Simulation summary

When CaCr2As2 in I4/mmm, #139 is calculated with r2SCAN meta-GGA, the ΔE_hull is 36 meV atom⁻¹, the cohesive energy (E_coh) is 3.61 eV per atom, the DOS at EF is 0.48 per eV per atom, the γ_band is 5.70 mJ/(mol K²) and the calculated density is 5.03 g/cc.
We ran PBEsol+DMFT on TiAl2 in Pmmn, #59 and found that its Sommerfeld constant is 5.982 mJ/(mol K²).
When IrB in P-6m2 is calculated with a learned potential, harmonic, at constant volume, without any electrons' part, on a structure that the potential relaxed and DFT didn't, the harmonic heat capacity at 298 K by a learned potential is 39.0 J/(mol K).
When LaNiPO in P4/nmm, #129 is calculated with r2SCAN meta-GGA, the ΔE_hull is 0.0 meV atom⁻¹, the cohesive energy (E_coh) is 5.83 eV per atom, the DOS at EF is 0.33 per eV per atom, the γ_band is 3.12 mJ/(mol K²) and the calculated density is 6.13 g/cc.